Computed values

With DFT (r2SCAN), we obtain for NaB3CN2 [Cmcm, orthorhombic] a magnetic moment of 0.00 μB/formula unit.
With r²SCAN+rVV10, we obtain for Cu2CdIn2Se5 [Cm] a magnetic moment of 0.00 μB/formula unit.
Calculations on SrNiO2 [P4/mmm] with DFT (r2SCAN) (remark: another spin order may be lower) yield a magnetic moment of 1.01 μB/formula unit.
With DFT (PBEsol), we obtain for Hf2Pd3P3 [Pnma] a magnetic moment of 0.00 μB/formula unit.
With DFT (r2SCAN), we obtain for ZnV2O6 [Pbcn, orthorhombic] a magnetic moment of 0.00 μB/formula unit.
With DFT (r2SCAN), we obtain for MnCoRhSb [F-43m, cubic] a magnetic moment of 6.0 μB/formula unit.
Calculations on Mn4Co4Ni [P-3m1, trigonal] with DFT (r2SCAN) yield a magnetic moment of 22.53 μB/formula unit.
Calculations on Ba10Zr4TiS20 [I4/m, tetragonal] with vdW-DF3-opt2 yield a magnetic moment of 0.00 μB/formula unit.
Calculations on RbNaZn3O4 [Cm, monoclinic] with DFT (r2SCAN) yield a magnetic moment of 0.00 μB/formula unit.
With DFT (PBEsol), we obtain for CoNi7B4 [Amm2, orthorhombic] (remark: another spin order may be lower) a magnetic moment of 0.62 μB/formula unit.
Calculations on K2Ti2F4Br3Cl [I4mm, tetragonal] with DFT-LDA (remark: another spin order may be lower) yield a magnetic moment of 2.00 μB/formula unit.
Calculations on RbLuMnTe3 [Cmcm, orthorhombic] with r²SCAN+rVV10 yield a magnetic moment of 0.00 μB/formula unit.
Calculations on DyFeO3 orthoferrite with DFT-LDA (remark: 4f moments left out) yield a magnetic moment of 1.0 μB/formula unit.
With DFT (r2SCAN), we obtain for Ba2Pd6Zn11 [R-3m, rhombohedral] a magnetic moment of 0.00 μB/formula unit.
Calculations on Ni2ZrTiO6 [R3, rhombohedral] with DFT (r2SCAN) (remark: another spin order may be lower) yield a magnetic moment of 4.0 μB/formula unit.
With rVV10, we obtain for FePt2Mn [Pmmm, orthorhombic] (remark: not the ground state) a magnetic moment of 7.45 μB/formula unit.